Simulation summary

## lithium in Im-3m
BLYP results
remark: doubtful: the k-mesh, or the interpolation on it, may be too coarse
cell volume: 39.28 Å³
number of atoms in the cell: 2
volume per atom: 19.64 Å³

## ordered Cd0.25Zn0.75S0.625Se0.375 in P3m1
MACE-MPA-0 (machine-learned potential) results
unit cell volume (16 atoms): 366.9 Å³

## SrAs2SeS3 in P1
PBEsol results
volume of the conventional unit cell (7 atoms): 184.5 Å³

## Co4InFeO7 in P63/mmc
PBE+U results
cell volume V (26 atoms): 320.6 Å³

## Ta2NbAu in Cmmm
r2SCAN results
unit cell volume: 141.6 Å³
number of formula units Z: 2
volume per atom: 17.70 Å³

## Zn2Sn2As3Sb in C2
HISS results
cell volume: 423.1 Å³
number of formula units Z: 2

## thiospinel CuNi2S4
PBE results
cell volume: 883.8 Å³
number of atoms in the cell: 56

## skutterudite CoAs3 in Im-3
MS2 results
unit-cell volume (Z = 8): 541.1 Å³
volume per atom: 16.91 Å³

## K2CdGeSe3S in P2
HSE06 results
unit-cell volume: 442.0 Å³
number of atoms in the cell: 16

## CoMnO3 in R-3
PBEsol results
volume of the unit cell (hexagonal axes): 273.8 Å³
number of formula units Z: 6
volume per atom: 9.128 Å³

## LiIrS2 in R-3m
BEEF-vdW results
unit cell volume (hexagonal axes): 195.2 Å³
number of atoms in the cell: 12

## CaLaCuSi3 in Fmmm
r2SCAN results
unit-cell volume (48 atoms): 999.8 Å³